Ca2In13Sb (space group P4/mmm, tetragonal) by r²SCAN+rVV10 -> atomic volume 25.8 Å³/atom
HgIn2TeSe3 (space group Cm) by AM05 -> atomic volume 30.8 Å³/atom